formula & symmetry & case & theory & calculated photodiode band gap [eV] \\
\hline
CuHg₂AlS₄ & I4̄2m & wavelength: 940, thickness: 600, diameter: 5, bias: 1.2, gap: HSE06, bands: hse06 & HSE06, with r2SCAN's spin-orbit correction & 1.45 \\
Ga₅P₃Se₃ & Pmc2₁ & wavelength: 430, thickness: 400, diameter: 20, bias: 0.8, gap: HSE06, bands: semilocal & HSE06, with r2SCAN's spin-orbit correction & 2.06 \\